DFT results

Q: What does HSE06 give for PdAl₄Si (R3̄m) (remark: doubtful: it includes the strain energy of another functional's geometry)?
A: The heat of formation is -0.36 eV/atom.